| crystal | symmetry | method | result |
|---|---|---|---|
| intermetallic Y₄Ir₇Sn₆ | Im3̄m | r²SCAN | imaginary part of the dielectric constant due to interband transitions at 3 eV 21; imaginary part of the dielectric constant due to interband transitions at 5 eV 9.4 |
| La₄IrNSe₂ | P2/m | r²SCAN+rVV10 | La 5d partial density of states at the Fermi level per eV per La atom 0.78; La 4f partial density of states at the Fermi level per eV per La atom 0.072; Ir 5d partial density of states at the Fermi level per eV per Ir atom 0.14; N 2p partial density of states at the Fermi level per eV per N atom 0.066; Se 4p partial density of states at the Fermi level per eV per Se atom 0.069 |